At the r2SCAN+rVV10 level, VPbCsSe$_{4}$ [P2$_{1}$2$_{1}$2$_{1}$, No. 19] shows a unit-cell volume of 878.6 Å³ and a number of formula units Z of 4. According to rVV10, TaS2 [R-3m] has a volume of the unit cell (hexagonal axes) of 362.1 Å³ and a number of formula units Z of 6. At the revPBE level, rock-salt magnesium sulphide [Fm$\bar{3}$m, No. 225] shows a conventional cell volume of 146.3 Å³, a number of formula units Z of 4 and a volume per atom of 18.29 Å³. At the r2SCAN meta-GGA level, Ga$_{4}$In$_{2}$Sr$_{3}$ [C2/m, No. 12] shows a unit cell volume (18 atoms) of 505.4 Å³ and a volume per atom of 28.08 Å³. At the HSE06 hybrid DFT level, Zr6InGa [Pm-3] shows a cell volume V (8 atoms) of 172.8 Å³ and a volume per atom of 21.60 Å³. According to r2SCAN meta-GGA, SrAu2Sn3 [C2/m] has a conventional cell volume (Z = 4) of 622.1 Å³. At the DFT (PBEsol) level, FeCo3Pd [Imm2] shows a cell volume V of 115.4 Å³, a number of formula units Z of 2 and a volume per atom of 11.54 Å³. According to non-SCC DFTB (tight binding), low cristobalite (silicon dioxide) has a unit-cell volume of 162.3 Å³ and a number of atoms in the cell of 12. According to r2SCANh, Hf$_{2}$LiN$_{3}$ [Cmcm, No. 63] has a volume of the unit cell of 321.8 Å³, a number of atoms in the cell of 24 and a volume per atom of 13.41 Å³. At the SevenNet-l3i5 (machine-learned potential) level, Al$_{4}$GaInN$_{6}$ [Cm, No. 8] shows a unit cell volume of 278.8 Å³ and a number of atoms in the cell of 24. According to vdW-DF2, ordered CsCuCdSe$_{0.5}$S$_{1.5}$ [Cm, No. 8] has a volume of the conventional unit cell of 620.2 Å³ and a number of atoms in the cell of 20. According to HSE06 hybrid DFT, BaPtAu4 [Cmmm] has a unit cell volume of 259.1 Å³ and a number of formula units Z of 2.